tetragonal yttrium niobate by r2SCAN meta-GGA → unit cell volume (24 atoms) 296.7 Å³, volume per atom 12.36 Å³
orthorhombic SiS2 (Ibam) by PET-MAD-S 1.6+D3(BJ) (machine-learned potential) → unit cell volume (Z = 4) 296.2 Å³
NbTiRu2O8 (P2/m) by DFT (PBE) → unit cell volume (12 atoms) 133.6 Å³
cubic VMnSrBaO₆ (F4̄3m) by TM (remark: doubtful) → unit cell volume 464.0 Å³, number of formula units Z 4, volume per atom 11.60 Å³